rMS-RPBEl run on tetragonal Al4CaIrSi2 (space group P4/mmm), Mg replacing Ca (Mg_Ca), 1 in 4 (remark: doubtful: it includes the strain energy of another functional's geometry) finished: substitution energy = 1.84 eV
PBEsol+DMFT at 600 K run on monoclinic MnO8P2Sn (space group C2/m), double counting: following, bands: pbesol, kelvin: 600 finished: magnetic ions' share of the states at the poorer edge of the gap by DMFT, taken as 0 if there is no gap or a wide band sets it = 1 %
r2SCAN+rVV10 run on tetragonal CdCl4KRb (space group I4mm) finished: distance to the next valence band = 0.01 eV
DFT (PBEsol) run on monoclinic Al4C4FeMnMo6 (space group Cm), +0.8% uniaxial strain along [010] finished: lattice constant a = 26.48 Å, lattice constant b = 2.995 Å, lattice constant c = 5.135 Å, density = 7.004 g/cm³, mean distance to the nearest neighbour = 2.201 Å, shortest distance from Mn to its first shell of neighbours = 1.933 Å